Simulation summary

| formula | space group | case | functional | remark | result |
|---|---|---|---|---|---|
| La8NiRh5 | I-4, #82 | - | r²SCAN | - | free-carrier plasma frequency 2.34 eV; √⟨v_F²⟩ 3.05 ×10⁵ m/s; resistivity–mean free path product (ρλ) 29.3 ×10⁻¹⁶ Ω m²; minimum plasma energy ħω_p 2.22 eV; ħω_p (max) 2.40 eV; ρλ product along the best axis 28.1 ×10⁻¹⁶ Ω m² |
| In2MoSbO8 | Cmmm, #65 | at 300 kelvin | r2SCAN+U | - | median heat-carrier speed in the most thermally conductive direction 3.2 km/s; median relaxation time τ of the heat carriers in the direction of maximum thermal conductivity 12 ps |
| NbFeGe | Pnma, #62 | - | r²SCAN | - | average QTAIM charge of Nb 1.00 e; average QTAIM charge of Fe 0.07 e; average QTAIM charge of Ge -1.07 e |
| BaMgBiF | P4/nmm, #129 | F-on-Bi antisite | r2SCAN+rVV10 with HSE06 band edges | further charges may be stable | unpaired-spin count for q = +2 0.00; unpaired-spin count for q = +1 1; unpaired-spin count for q = 0 0.00 |
| Fm-3m CdF2(111) on Fm-3m BaS(100) | - | - | r2SCAN+rVV10 | - | ideal work of separation 0.680 J/m2; shortest interfacial contact distance 2.62 Å; interface dipole Δ 1.63 eV |
| Ni5Ge2 | P63cm, #185 | interstitial F atom | GGA-PBEsol | - | change in total magnetic moment of the cell on adding one F atom 0.00 μB |
| Cr3RuN | Pm-3m | - | r²SCAN | - | C_abs/V of a small sphere in water (400–700 nm) 14 μm²/μm³; C_abs/V of a small sphere in water (700–1350 nm) 3.4 μm²/μm³ |
| Ga5Al | I4/mcm, #140 | - | r²SCAN | - | free-carrier plasma frequency 8.13 eV; √⟨v_F²⟩ 10.9 ×10⁵ m/s; resistivity–mean free path product (ρλ) 8.72 ×10⁻¹⁶ Ω m²; minimum plasma energy ħω_p 7.43 eV; ħω_p (max) 9.39 eV; ρλ product along the best axis 7.10 ×10⁻¹⁶ Ω m² |
| Li2TlHgF8 | I-4m2, #119 | - | r²SCAN | - | magnetic moment per atom 0.00 Bohr magnetons per atom |
| In2Se3 | Imm2, #44 | F at the Se position, Wyckoff site 2a, (x, y, z) = (0, 0, 0.28), atomic chemical potentials minimizing the defect formation energy | r2SCAN+rVV10 with HSE06 band edges | - | formation energy in the +1 charge state with the Fermi level at the valence band maximum 0.10 eV; formation energy in the -1 charge state with the Fermi level at the valence band maximum 2.28 eV |
| LiSr3AuO6 | R-3c, #167 | - | HSE06 | - | theoretical E_gap 3.78 eV |
| CsRbPtTe2 | Imm2, #44 | - | r2SCAN with spin–orbit coupling | - | r2SCAN band gap with spin-orbit coupling 1.10 eV |
| C26H26S2 | P-1 | - | r2SCAN+rVV10 shifted to the HSE06 gap | - | real part of the refractive index at 589 nm with the electric field 42° off the a axis 1.63; principal index of refraction at λ = 589 nm with vibration direction 45° from c 2.02; real part of the refractive index at 589 nm with the electric field 48° off the a axis 2.38 |
| PrVO4 | I41/amd, #141 | - | DD-RSH-CAM | 4f levels left out | theoretical DD-RSH-CAM E_g(min. direct) − E_g(fundamental) 0.00 eV |
| LaMg2Ga4 | Immm, #71 | - | r²SCAN | - | magnitude of the Mg quadrupole coupling constant 7.10 MHz; highest zero-field quadrupole resonance frequency of the Mg nuclei 2.09 MHz |
| CaPdTeO6 | P-31c, #163 | at 600 kelvin | r²SCAN | - | median heat-carrier speed in the most thermally conductive direction 2.6 km/s; median relaxation time τ of the heat carriers in the direction of maximum thermal conductivity 5.4 ps |
| MgZr2In5 | Pbam, #55 | - | r²SCAN | - | imaginary part of the dielectric constant due to interband transitions at 0.5 eV 70; imaginary part of the dielectric constant due to interband transitions at 0.75 eV 32; imaginary part of the dielectric constant due to interband transitions at 1 eV 21; imaginary part of the dielectric constant due to interband transitions at 1.25 eV 16; imaginary part of the dielectric constant due to interband transitions at 1.5 eV 16; imaginary part of the dielectric constant due to interband transitions at 2 eV 24 |
| MgCdTeSe | R3m, #160 | Al at the Mg position, under the most favorable growth conditions for the defect | r2SCAN+rVV10 with HSE06 band edges | further charges may be stable | defect formation energy E^f for a mid-gap Fermi level 0.30 eV |
| Sc2TaCo2 | Immm | - | r²SCAN | - | mean sphere-integrated spin moment per Co atom 0.43 μB |
| HfZrCu2Sn4 | P4mm, #99 | - | r²SCAN | - | bandgap calculated with spin–orbit coupling (SOC) 0.00 eV |
| KLi2PS4 | I-42m, #121 | - | r²SCAN | - | incompressibility 32 GPa |
| Cu4SnP10 | R3m, #160 | - | HSE06 with spin–orbit coupling | - | undoped electrical conductivity over relaxation time at 600 K 0.00018 ×10¹⁸ per Ω m s; undoped electrical conductivity over relaxation time at 900 K 0.014 ×10¹⁸ per Ω m s |
| CsYbS2 | P63/mmc, #194 | at 600 kelvin | r2SCAN+rVV10 | - | 100 × F_cubic/F_harmonic at classical thermal displacements 30; percentage of the inverse lifetime of heat-carrying phonons due to four-phonon collisions 31; off-diagonal contribution to lattice thermal conductivity in percent 3 |
| KGaOS | Pmc21, #26 | - | r²SCAN | - | magnitude of the Ga quadrupole coupling constant 21.7 MHz; highest zero-field quadrupole resonance frequency of the Ga nuclei 10.9 MHz; V_zz(O) 10.5 ×10²¹ V/m²; electric field gradient asymmetry η at the oxygen nucleus 0.42; magnitude of the O quadrupole coupling constant 6.52 MHz; highest zero-field quadrupole resonance frequency of the O nuclei 1.89 MHz |